Calculated properties

At the DFT-PBEsol level, Zr3C2 (R-3m) shows an average volume per atom of 15.3 Å^3/atom.
At the r²SCAN+U level, CaNiSbO(PO4)2 (Pnma) shows an average volume per atom of 12.3 Å^3/atom.
According to DFT-r2SCAN, a (11-20) slab of AuAg4In (P3m1) (slab thickness = 7.4 Å) has a density of states N(E) averaged over approximately EF ± 0.2 eV of 0.305 states/eV per atom.
At the r²SCAN shifted to the HSE06 gap level, BaCuAlP2 (Cmme) shows a long-wavelength refractive index of 3.06, an ion-clamped dielectric constant of 9.36, a refractive index at a wavelength of 589 nm of 3.43, a birefringence Δn at long wavelengths of 0.113, an optical anisotropy Δn (589 nm) of 0.477 and an absorption threshold for vertical transitions at α = 1 μm⁻¹ of 1.42 eV.
At the EAM (force field) level, AgAl4 (R-3m) (remark: without LO-TO splitting) shows a highest optical phonon frequency at Γ of 289 cm-1.
According to DFT-r2SCAN, ZnTe(110) with an Ir overlayer has an interfacial energy of 1.45 J/m².
According to a dielectric-dependent hybrid+SOC, the LaAl0.75Sc0.25O3–SrTi0.25Ge0.75O3 heterointerface, strained to SrTi0.25Ge0.75O3 (001) (remark: this method failed a lab check: barrier for electrons) has a conduction band offset of SrTi0.25Ge0.75O3 with respect to LaAl0.75Sc0.25O3 of -1.261 eV.
According to DFT-r2SCAN, In2TeO6 (P321) (T/K = 300) has a phononic part of the thermal conductivity of 8.3 W/m-K, an isotopically pure lattice thermal conductivity of 8.4 W/m-K, a lattice thermal conductivity of a polycrystal with 100 nm grains of 4.3 W/m-K, a lattice contribution to the thermal diffusivity of 3.3 mm²/s, a constant-volume heat capacity of 2.50 MJ/(m³ K) and a heat-capacity-weighted anharmonic phonon linewidth as a percentage of frequency of 1.2.